PBE+D3(BJ) predicts that ScPS2Te2 in C2 has a unit cell volume of 320.1 Å³, a number of atoms in the cell of 12 and a volume per atom of 26.67 Å³.